compound  symmetry  functional  result
Mg3Zr  P4/mmm, No. 123  DFT (r2SCAN)  average Bader charge of Mg 0.52 e; average Bader charge of Zr -1.56 e
Al3GaIrSr  Pmma, No. 51  DFT (r2SCAN)  average Bader charge of Sr 1.31 e; average Bader charge of Ir -4.34 e; average Bader charge of Ga -0.56 e; average Bader charge of Al 1.20 e